r²SCAN+rVV10 gives SnO on HfSSe a binding energy Eb of 12.0 meV Å⁻², an interface spacing of 3.80 Å and an interfacial dipole of -0.161 eV. r²SCAN+rVV10 gives an In2Se3-tet/SiH van der Waals heterostructure a binding energy Eb of 7.97 meV Å⁻², an interface spacing of 2.781 Å and an interfacial dipole of -0.003 eV. r²SCAN+rVV10 predicts that a MoSe2/HfNBr van der Waals heterostructure has a binding energy Eb of 15.31 meV Å⁻², an interface spacing of 3.566 Å and an interfacial dipole of 0.077 eV. r²SCAN+rVV10 gives a PtS2/W0.5Mo0.5Se2 van der Waals heterostructure a binding energy Eb of 16.3 meV Å⁻², an interface spacing of 3.44 Å and an interfacial dipole of 0.107 eV.